First-principles data

CaPdO2 (C2/m, monoclinic)
functional: r2SCAN+rVV10
total magnetic moment: 0.00 μB per formula unit

CeReB2 (Pnma, orthorhombic)
functional: r2SCAN
total magnetic moment: 0.00 μB per formula unit

Ti2MoC3 (P6_3/mmc, hexagonal)
functional: r2SCAN
total magnetic moment: 0.00 μB per formula unit

Mg15CdC8 (F-43m, cubic)
functional: r2SCANh
total magnetic moment: 0.00 μB per formula unit

Cs4CoO4 (P-42_1c, tetragonal)
functional: PBE
total magnetic moment: 0.00 μB per formula unit

Ho3SbO3 (C2/m)
functional: r2SCAN
remark: 4f moments left out
total magnetic moment: 0.00 μB per formula unit

RbFe2F5 (Imma, orthorhombic)
functional: r2SCAN
total magnetic moment: 0.00 μB per formula unit

Cs2CuHS2 (C2/m)
functional: r2SCAN+rVV10
total magnetic moment: 0.00 μB per formula unit

anatase IrO2 (I4_1/amd, tetragonal)
functional: r2SCAN
total magnetic moment: 0.2 μB per formula unit

YZr5C2N (P3m1, trigonal)
functional: rev-vdW-DF2
total magnetic moment: 0.00 μB per formula unit

(NH4)2CsAgZn4F12 (Pm, monoclinic)
functional: r2SCAN
total magnetic moment: 0.00 μB per formula unit

Y3Fe4Sn4 (Immm)
functional: PBE
remark: another spin order may be lower
total magnetic moment: 9.31 μB per formula unit

NaBa2Ir (Cmcm, orthorhombic)
functional: optB86b-vdW
total magnetic moment: 0.00 μB per formula unit

Y2(CN2)3 (C2/m)
functional: HSE06
total magnetic moment: 0.00 μB per formula unit

KLiTa2O6 (P4mm, tetragonal)
functional: r2SCAN
total magnetic moment: 0.00 μB per formula unit

NaSiB3 (R-3m, rhombohedral)
functional: r2SCAN
total magnetic moment: 0.00 μB per formula unit

tetragonal ZrOS (P4/nmm, tetragonal)
functional: r2SCAN+D4
total magnetic moment: 0.00 μB per formula unit

KCuSe (P6_3/mmc, hexagonal)
functional: r2SCAN
total magnetic moment: 0.00 μB per formula unit

Na2FeRuO6 (P2_1/c, monoclinic)
functional: r2SCAN+U
total magnetic moment: 4.0 μB per formula unit

CrCo4Rh4 (Cm, monoclinic)
functional: PBEsol
remark: doubtful; another spin order may be lower
total magnetic moment: 4.97 μB per formula unit

BaSrVSnO6 (P3m1, trigonal)
functional: PBEsol
remark: another spin order may be lower
total magnetic moment: 1.0 μB per formula unit

BaMnAu2 (P4/mmm, tetragonal)
functional: PBEsol
remark: another spin order may be lower
total magnetic moment: 4.22 μB per formula unit

Mg24IrMo6ReN32 (Cm, monoclinic)
functional: r2SCANh
total magnetic moment: 0.00 μB per formula unit

V2MoO7 (P21)
functional: r2SCAN+U+rVV10
remark: the magnetic order is undecided
total magnetic moment: 2.0 μB per formula unit

TlSmMo2O8 (Pbcn, orthorhombic)
functional: r2SCAN+rVV10
remark: 4f moments left out
total magnetic moment: 0.00 μB per formula unit

Ba2TiFeO6 (Fm-3m, cubic)
functional: LDA
total magnetic moment: 3.62 μB per formula unit

Cr2SiB2 (Cmmm, orthorhombic)
functional: r2SCAN
total magnetic moment: 0.00 μB per formula unit

RbAgRuCl6 (P312)
functional: PBEsol
remark: another spin order may be lower
total magnetic moment: 2.00 μB per formula unit

Ni4AlGe3 (Cm, monoclinic)
functional: r2SCAN
total magnetic moment: 0.00 μB per formula unit

KGaSn2S6 (P1, triclinic)
functional: r2SCAN+rVV10
total magnetic moment: 0.00 μB per formula unit

KNaTiF6 (Pnma, orthorhombic)
functional: r2SCAN
total magnetic moment: 0.00 μB per formula unit

NaB6 (Pm-3m, cubic)
functional: r2SCAN+rVV10
total magnetic moment: 0.00 μB per formula unit